First-principles data

1. Ag3Te in I4/mmm: r2SCAN mean Bader basin volume (Ag) 18.7 Å³, mean Bader basin volume (Te) 26.6 Å³
2. Ca3Mg2Pd4 in C2/m: r2SCAN mean Bader basin volume (Ca) 15.2 Å³, mean Bader basin volume (Mg) 8.8 Å³, mean Bader basin volume (Pd) 34.1 Å³
3. C16H24CoN2O14S2 in P-1: r2SCAN+rVV10 mean Bader basin volume (N) 7.1 Å³, mean Bader basin volume (H) 3.7 Å³, mean Bader basin volume (Co) 9.4 Å³, mean Bader basin volume (C) 9.4 Å³, mean Bader basin volume (O) 16.6 Å³, mean Bader basin volume (S) 24.5 Å³
4. CoPd8 in I4/mmm: r2SCAN mean Bader basin volume (Co) 10.9 Å³, mean Bader basin volume (Pd) 15.1 Å³